Simulation summary

Ag$_{5}$BiF$_{8}$ in No. 82 by r²SCAN (remark: without LO-TO splitting) => highest-frequency Γ mode without LO–TO splitting 387 cm^-1
Ba$_{3}$As$_{2}$O$_{6}$ in No. 2 by r²SCAN (remark: without LO-TO splitting) => highest-frequency Γ mode without LO–TO splitting 750 cm^-1
Rb$_{2}$K$_{3}$AgO$_{2}$Te in No. 25 by r²SCAN+D4 (remark: without LO-TO splitting) => highest-frequency Γ mode without LO–TO splitting 539 cm^-1
Rb$_{2}$SeI$_{4}$ in No. 139 by HSE06 (remark: without LO-TO splitting) => highest-frequency Γ mode without LO–TO splitting 139 cm^-1
MgBi$_{2}$O$_{6}$ in No. 136, biaxially strained by +0.5% in the (001) plane by r²SCAN (remark: without LO-TO splitting) => highest-frequency Γ mode without LO–TO splitting 667 cm^-1
Au$_{3}$Ag$_{2}$ in No. 12, biaxially strained by +2.4% in the (001) plane by SevenNet-l3i5 (machine-learned potential) (remark: without LO-TO splitting) => highest-frequency Γ mode without LO–TO splitting 135 cm^-1
ordered In$_{0.25}$Al$_{0.75}$N in No. 6 by PBEsol (remark: without LO-TO splitting) => highest-frequency Γ mode without LO–TO splitting 770 cm^-1
ordered CaYScZr$_{0.5}$Ti$_{0.5}$O$_{6}$ in No. 7 by r²SCAN (remark: without LO-TO splitting) => highest-frequency Γ mode without LO–TO splitting 742 cm^-1
Y$_{2}$PdCuAl$_{4}$ in No. 38 by HSE06 (remark: without LO-TO splitting) => highest-frequency Γ mode without LO–TO splitting 355 cm^-1
ordered In$_{0.25}$Ga$_{0.75}$Sb in No. 38 by PBEsol (remark: without LO-TO splitting) => highest-frequency Γ mode without LO–TO splitting 209 cm^-1
C$_{2}$H$_{4}$N$_{2}$S$_{2}$ in No. 14, P = 2 GPa by r²SCAN+D3(BJ) (remark: without LO-TO splitting) => highest-frequency Γ mode without LO–TO splitting 3185 cm^-1
orthorhombic palladium monosilicide by r²SCAN (remark: without LO-TO splitting) => highest-frequency Γ mode without LO–TO splitting 378 cm^-1
Tl$_{2}$Ti$_{4}$O$_{9}$ in No. 12 by r²SCAN (remark: has imaginary modes; without LO-TO splitting) => highest-frequency Γ mode without LO–TO splitting 904 cm^-1